Simulation summary

formula, space group, case, theory, remark, result, experimental value
K2Cr2GeSe6, C2/m, -, HSE06, -, calculated lowest direct bandgap 1.57 eV, -
Zn6S3Se2Te, Cm, "neutral Te_S (site 1 of 3), 36-atom cell, from the pure elements", LDA, doubtful: it includes the strain energy of another functional's geometry, E_form 1.10 eV, -
calcium carbonate-IIIb, -, -, r2SCAN, -, frequency ω of the strongest infrared-active mode 1386 cm-1; highest infrared intensity among the vibrational modes 825 km/mol; sum of infrared (IR) band intensities 3787 km/mol; largest ω_LO among the polar modes 1632 cm-1, -
Bi3InS6, P21/m, -, r²SCAN+rVV10, -, net spin moment 0.00 μB/atom, -
Y2NbFeSi2, P-4m2, -, r2SCAN, -, ⟨V_Bader⟩(Y) 17.3 Å³; ⟨V_Bader⟩(Nb) 16.3 Å³; ⟨V_Bader⟩(Fe) 15.0 Å³; ⟨V_Bader⟩(Si) 26.1 Å³, -
Hf3Ti/amorphous SiO2 gate stack, -, -, r2SCAN, a learned potential made the glass, WF_eff 3.624 eV; workfunction of the detached gate metal 3.502 eV; work of adhesion W_ad for rigid separation 3.162 J/m^2, -
Pb2ZrTiO6 (lead zirconate titanate 50/50), R3m, "H_O, site 9b at 0.17 0.83 0.29", DD-RSH-CAM, -, zero-phonon transition energy for hole capture by the q = 0 defect 2.82 eV; reorganisation energy λ for hole capture by a centre of charge 0 1.14 eV; mean phonon energy ħω for hole capture at q = 0 88 meV; classical nonradiative hole-trapping barrier (defect charge 0 before capture) 0.62 eV; PL peak position for radiative hole capture by the 0 charge state 1.68 eV; full width at half maximum of the emission band at room temperature for hole capture at charge 0 0.77 eV, -
Cu2HgSnSTe3, Cm, -, PET-OMAD-S (machine-learned potential), -, minimum optical phonon frequency ω_min at the Γ point (imaginary modes negative) 28.96 cm-1, -
KMnPO4, P-1, -, r²SCAN+U, -, "volume dependence of the magnetic moment, ∂ln m/∂ln V 0.03; K 31.0 GPa", -
Ta3Nb3Pt2, R32, -, r2SCAN, -, elastic constant C11 356 GPa; elastic constant C12 149 GPa; elastic constant C13 178 GPa; elastic constant C33 323 GPa; elastic constant C44 126 GPa; elastic constant C14 37.6 GPa, -
Zr2MoPt, P4/mmm, -, r2SCAN, -, reflectance dip wavelength 630 nm; reflectance at the dip minimum 56 %, -
Ca4MgZn3, R-3m, -, r2SCAN, -, ε_2^inter(3 eV) 5.6; ε_2^inter(5 eV) 2.6, -
A15 V3Sb, -, -, optB88-vdW, -, calculated band gap E_g 0.00 eV, "band gap = 0 eV (A15, a metal, no gap)"
Zr2OS3, C2/m, -, r2SCAN, -, hole effective mass at 9° from the normal to the bc plane 0.43 m_e; effective mass of holes in the b direction 0.58 m_e; hole effective mass m_h* at 9° from [001] 3.9 m_e, -
Ho2UO6, Immm, -, r2SCAN, -, effective mass of electrons 3.60 m_e, -
MgPt2Zn, P4/mmm, -, PBEsol, -, minimum optical phonon frequency ω_min at the Γ point (imaginary modes negative) 113.7 cm-1; 300 K lattice-scattering resistivity in the basal plane 4.704 μΩ·cm; phonon-limited resistivity along the c axis at room temperature 2.959 μΩ·cm; EPC constant λ 0.146; electron MFP at room temperature 32.91 nm, -
NaMnBO3, C2/c, -, HSE06, -, calculated band gap E_g 4.30 eV, -
zinc blende magnesium monoxide, -, -, r2SCAN, -, "absolute ratio of negative- to positive-Grüneisen mode contributions to thermal expansion at room temperature, calculated with r²SCAN 11 %; fully quasi-harmonic mean linear thermal expansivity at room temperature computed with r2SCAN 5.4 10⁻⁶/K", "MgO (NaCl type, Fm-3m): linear thermal expansion coefficient = 13.8 10⁻⁶/K"
Li2ScTiS4, P2/m, -, r2SCAN, -, magnetic moment on the scandium atom 0.04 μB; magnetic moment on the titanium atom 0.75 μB, -
IrPt2Zn3, Cmmm, -, r2SCAN, -, real part of the relative permittivity at 633 nm -4.8; imaginary permittivity ε″ at 633 nm 20, -
MgCuGa2, Cmcm, -, r2SCAN, -, Cu 3d projected DOS at the Fermi level (states/eV per Cu atom) 0.049; Ga 4s projected DOS at the Fermi level (states/eV per Ga atom) 0.055; Ga 4p projected DOS at the Fermi level (states/eV per Ga atom) 0.22, -
WFePt4, P4/mmm, -, r2SCAN, -, W 5d projected DOS at the Fermi level (states/eV per W atom) 0.75; Fe 3d projected DOS at the Fermi level (states/eV per Fe atom) 0.78; Pt 5d projected DOS at the Fermi level (states/eV per Pt atom) 0.36, -
Na2ZnSnS4, I-42m, -, LDA, -, incompressibility 44 GPa, -
AgTaO2F2, P2_1/m, -, r2SCAN, -, conduction-band density-of-states effective mass 0.91 m_e; effective density of states in the conduction band at room temperature 2.2e+19 per cm³; spacing of the two lowest CBs 0.17 eV; hole effective mass 5.6 m_e; m_dh* 7.9 m_e; effective density of states in the valence band at room temperature 5.6e+20 per cm³, -
InGa3TeSe3, Cm, "sheet, 2 layers", HISS, -, calculated band gap E_g 2.02 eV, -
K3BiPu2S6, C2/m, -, r²SCAN+rVV10, -, Pu–S nearest-neighbor distance 2.81 Å; Bi–S nearest-neighbor distance 2.84 Å; K–S nearest-neighbor distance 3.17 Å, -
C2H10AlB5N2O10, Pc, -, r²SCAN+rVV10, -, formation energy relative to the convex hull 46 meV atom⁻¹; cohesive energy of the solid 5.33 eV per atom; mass density 1.85 g cm⁻³, -
Na3Ca2OsO6, C2/m, -, r2SCAN, -, Pugh's ratio B/G 1.63; speed of longitudinal sound waves 5.66 km/s; shear wave velocity 3.28 km/s; Debye velocity 3.64 km/s; Debye temperature (Θ_D) 466 K; glass limit of κ_lat 1.3 W/mK, -
Fr2AgCl7, I4/mmm, -, r²SCAN+rVV10, -, formation energy relative to the convex hull 6 meV atom⁻¹; mass density 4.38 g cm⁻³; E_form (SOC) -1.230 eV per atom, -
KTlO, C2/m, -, r²SCAN with spin–orbit coupling, -, thermopower of the undoped material at 900 K assuming DOS-proportional scattering -829 uV/K, -
Sc4S3O3, C2, -, PBEsol, -, reciprocal of the direction-averaged inverse hole effective mass 0.647 m_e; G_Hill 48.85 GPa; aggregate Young's modulus Y (VRH) 125.8 GPa; Poisson's ratio ν_H in the Hill approximation 0.288; polycrystalline longitudinal sound velocity 7.143 km/s, -
SrAuScTe3, P21/m, -, r²SCAN with spin–orbit coupling, "The undoped crystal's own electrons and holes change the coefficient by 10 μV/K or more up to 10¹⁹ per cm³ at 600 K and up to 10¹⁹ at 900 K, and the second set's often at heavier doping and lower temperature too. Those values hang on the gap, and on giving electrons and holes the same relaxation time. r2SCAN usually makes a gap too narrow. HSE06 gives these bands a gap of 0.57 eV", Seebeck coefficient S of the undoped material at room temperature along the principal axis of lowest conductivity 118 uV/K; Seebeck coefficient S of the undoped material at 600 K along the principal axis of lowest conductivity 63 uV/K; Seebeck coefficient S of the undoped material at 900 K along the principal axis of lowest conductivity 42 uV/K, -